At the r2SCAN meta-GGA level, KBBr3 (P21/c) shows a volume of the conventional unit cell of 576.8 Å³ and a number of formula units Z of 4.
At the DFT-LDA level, In$_{2}$Se$_{5}$S (#1) shows a unit cell volume of 206.1 Å³, a number of formula units Z of 1 and a volume per atom of 25.77 Å³.
According to MEAM (force field), MgAl$_{7}$ (#187) has a unit cell volume of 139.3 Å³ and a number of formula units Z of 1.
At the GGA-PBEsol level, Sc$_{5}$GaN$_{6}$ (#47) shows a unit-cell volume (Z = 1) of 131.2 Å³.
At the r²SCAN+rVV10 level, LaBiPdS$_{5}$ (#4) shows a cell volume (16 atoms) of 351.0 Å³.
At the r2SCAN meta-GGA level, Ti$_{2}$Ta$_{3}$Si$_{4}$ (#14) shows a cell volume of 280.5 Å³, a number of formula units Z of 2 and a volume per atom of 15.58 Å³.
At the PBEsol0 level, ordered Mg$_{0.75}$Zn$_{0.25}$Se$_{0.5}$Te$_{0.5}$ (#160) shows a unit-cell volume (hexagonal axes, 24 atoms) of 673.3 Å³.
According to GGA-PBE, L10 MnGa (P4/mmm) has a cell volume V (2 atoms) of 26.99 Å³.
At the GGA-PBEsol level, Ir$_{4}$Ni$_{5}$ (#139) shows a unit cell volume of 223.6 Å³ and a number of formula units Z of 2.
At the HSEsol level, BaCaZn2Si2 (P-3m1) shows a unit cell volume (6 atoms) of 139.5 Å³.
At the SevenNet-l3i5+D3(BJ) (machine-learned potential) level, C4H12Br6O4Ta2 (P-1) (remark: doubtful: it relaxed to a cell whose proportions differ from the given one's by over 8%) shows a volume of the conventional unit cell (Z = 1) of 407.8 Å³.
At the r2SCAN meta-GGA level, In$_{2}$NpCl$_{3}$F$_{3}$ (#38) shows a cell volume V of 399.8 Å³ and a number of formula units Z of 2.
At the rev-vdW-DF2 level, Ge$_{2}$Se$_{3}$ (#148) shows a unit cell volume (hexagonal axes) of 708.6 Å³ and a number of atoms in the cell of 30.
According to PET-MAD-S 1.6 (machine-learned potential), InN (indium(III) nitride) has a volume of the conventional unit cell (4 atoms) of 62.18 Å³.
According to GGA-PBE, Ca5Fe2Cd (I4/mcm) has a cell volume (Z = 4) of 935.7 Å³.
At the PET-MAD-S 1.6 (machine-learned potential) level, ZnMoSe$_{4}$ (#13) shows a unit cell volume of 266.6 Å³, a number of atoms in the cell of 12 and a volume per atom of 22.22 Å³.